First-principles data

r²SCAN run on iron aluminum silicide (FeAl3Si2) (space group I4cm), recoil-free γ-ray resonance absorption by iron-57 finished: iron isomer shift referenced to α-Fe foil = 0.15 mm/s, quadrupole splitting ΔE_Q of Fe = -0.04 mm/s, V_zz at the Fe nucleus = -0.26 ×10²¹ V/m², EFG asymmetry parameter η at the Fe site = 0.00